At the DFT (r2SCAN) level, MgIn6Ga8 [R-3] shows a hyperbolic bandwidth of 0.00 eV and an interband ε2 averaged over 800–2500 nm of 102.
At the rMS-RPBEl level, WSb4 [C2/c] shows a density of states N(E) averaged over approximately EF ± 0.2 eV of 0.393 states/eV per atom.
According to DFT (r2SCAN), substitutional zinc on the gallium site (Zn_Ga) in Sc3GaCN [P-3m1] (1 in 6) has an a-axis lattice constant of 3.249 angstrom and an average distance from the impurity site to the 12 nearest atoms of 3.170 angstrom.
According to r2SCAN with HSE06 band edges, substitutional magnesium on the copper site (Mg_Cu) in AgCu2PS4 [Pmn21] (in the growth that favours it most) (remark: further charges may be stable) has a formation energy at the VBM for charge state +1 of 0.07 eV, a formation energy at the VBM for charge state 0 of 2.08 eV and a formation energy at the VBM for charge state -1 of 4.03 eV.
At the r2SCAN+rVV10 level, HgGeSe [C2/m] shows an average net Bader charge per Hg atom of 0.01 e, an average net Bader charge per Ge atom of 0.64 e and an average net Bader charge per Se atom of -0.65 e.
As measured, ScSi (Cmcm) has a density of 3.36 g/cm³ (CrB type). At the DFT (PBEsol) level, CrB-type ScSi shows a D_calc of 3.44 g/cm³, a decomposition energy ΔEd (compound minus competing phases) of -77 meV/atom and an electronic DOS g(EF) of 0.52 per eV per atom.
At the r2SCAN+rVV10 with HSE06 band edges level, substitutional tin on the antimony site (Sn_Sb) in CsSbPo2 [P21/c] (in the growth that favours it most) (remark: further charges may be stable) shows a formation energy at the VBM for charge state +1 of 0.12 eV, a formation energy at the VBM for charge state 0 of 0.57 eV and a formation energy at the VBM for charge state -1 of 0.91 eV.
According to DFT-LDA, BaAuAl2Ge [I4mm] has a volume of 21.3 A^3/atom.
At the r2SCAN+U+rVV10 level, In2CrBr8 [C2/m] shows a volume of 32.4 A^3/atom.
According to DFT (r2SCAN), YPt3Si2 [C2/m] has a D(EF) of 0.46 per eV per atom.
At the DFT (r2SCAN) level, Ir2TiSi [Cmcm] shows a shear modulus of 99.4 GPa, an elastic modulus of 263 GPa, a ν of 0.32, a D_calc of 13.5 g/cm³, a bulk modulus −V(∂P/∂V) of 243 GPa and an A^U of 0.13.
According to DFT (r2SCAN), MgZnSn [P63mc] has a DOS(EF) (with SOC) of 0.24 per eV per atom.
At the r2SCAN+rVV10 level, a film of Co2FeAl(100) [Fm-3m] on YCuS2(100) [Pnma], lattice match 2 shows a smallest cross-interface atomic separation of 2.17 angstrom and an interface dipole potential step ΔV of -0.225 eV.
At the PBE0 level, SrAcGaTiO6 [R3] (no spin) shows a calculated energy band gap of 5.71 eV.
According to DFT (r2SCAN), Ba2PtO3 [Immm] has a formation energy of -2.18 eV per atom.
According to optPBE-vdW, Co2Pd5Ni5 [C2/m] has a density of states N(E) averaged over approximately EF ± 0.4 eV of 1.336 states/eV per atom, a spin polarization ratio near the Fermi energy of -59.69 % and a max. atomic spin moment ms of 1.882 Bohr magnetons.
At the DFT (r2SCAN) level, CaYSc2S4 [P2/m] shows a free-carrier plasma frequency of 4.69 eV, a root mean square (RMS) electron velocity on the Fermi surface of 6.03 ×10⁵ m/s, an interconnect figure of merit ρλ of 14.4 ×10⁻¹⁶ Ω m², a ħω_p,min of 4.51 eV, an ωp,max of 4.94 eV and a figure of merit ρλ along the optimal transport axis of 13.3 ×10⁻¹⁶ Ω m².
According to DFT (r2SCAN), NaCeOsH6 [F-43m] has a convex hull distance ΔE_hull of 0.0 meV/atom, a cohesive energy Ec of 3.58 eV per atom, a D_calc of 6.24 g/cm³ and a SOC-corrected formation energy of -0.561 eV per atom.
According to r2SCAN+rVV10, Sr2LaGaO [P4/mmm] has a plasmonic quality factor −ε1/ε2 at 633 nm of 0.01, an absorptance averaged over the solar spectrum in the opaque limit of 53 %, a T_vis of a 10 nm film of 34 %, a hyperbolic bandwidth of 0.00 eV and an interband ε2 averaged over 800–2500 nm of 20.
According to r2SCAN shifted to the HSE06 gap, agmantinite (Ag2MnSnS4) has a calculated absorption onset energy minus bandgap of 0.07 eV, a lowest photon energy with direct absorption coefficient α_dir ≥ 10 μm⁻¹ of 3.14 eV, an absorption coefficient at 589 nm from direct transitions of 5.3 per μm and a photovoltaic efficiency limit of a 0.5 μm film from direct optical transitions of 26.6 %.
According to DFT (r2SCAN), BaAgZn [P-6m2] has a magnetic moment of 0.00 μ_B/atom.
At the DFT (PBEsol) level, Cd2HgS3 [P63mc] shows a lowest Γ-point phonon frequency excluding acoustic modes (imaginary reported as negative) of 19.69 cm^-1.
At the DFT (r2SCAN) level, the nitrogen–gallium complex (N_O–Ga_Ge) in rutile GeO2 shows a (−/2−) charge transition level above the VBM of 2.06 eV.
At the DFT (r2SCAN) level, AlBPSb [Pm] shows a D_calc of 4.094 g/cm³, an avg. NN distance rNN of 2.178 angstrom, an a-axis lattice constant of 6.200 angstrom, a unit-cell edge length b of 3.722 angstrom, a c of 6.698 angstrom and a lattice parameter β (conventional cell) of 90.67 deg.
At the r2SCAN with hybrid band edges level, amorphous Be0.5Si0.5O1.09N0.27 on monolayer MoS2 (remark: a learned potential made the glass; this method failed its lab check) shows a conduction band offset (CBO, Be0.5Si0.5O1.09N0.27 relative to MoS2) of 2.766 eV.
At the DFT (r2SCAN) level, MgNpS3 [P21/m] shows a separation of the two highest valence bands in the VBM spin channel of 0.34 eV.
At the DFT (r2SCAN) level, LiAuGe2 [P-6m2] shows a lowest Γ-point phonon frequency excluding acoustic modes (imaginary reported as negative) of -65.83 cm^-1.
According to r2SCAN+rVV10 shifted to the HSE06 gap, Tl3CeCl7 [Cm] has a RI at 589 nm (vibration direction 26° from a) of 2.57, a refractive index n along [010] at λ = 589 nm of 2.90 and a refractive index at 589 nm at 46° to the c axis of 3.16.
According to DFT (r2SCAN), the (20-1) surface of CaCrOTe2 [C2/m] (ending in half a plane of Te over half a plane of Cr, half a plane of Te and Te) has an outward displacement of the outermost Te atoms relative to the slab centre of -0.14 angstrom.
At the r2SCAN+rVV10 with HSE06 band edges level, monolayer MoTe2 on an In(001) electrode (remark: this method failed a lab check: a barrier's change between two contacts, against spectra) shows a φBn of 0.468 eV and a φBp of 0.908 eV.
At the r2SCAN+rVV10 level, a film of LaScO3(001) [Pnma] on SnO2(100) [P42/mnm], lattice match 2 shows an interfacial work of separation of 2.47 J m⁻², a smallest cross-interface atomic separation of 2.03 angstrom and an interface dipole potential step ΔV of -2.61 eV.
At the DFT (r2SCAN) level, Ti5ZnAl3 [P63/mcm] shows a shear modulus of 84.6 GPa, an elastic modulus of 204 GPa, a ν of 0.21, a D_calc of 4.40 g/cm³, a bulk modulus −V(∂P/∂V) of 117 GPa and an A^U of 0.16.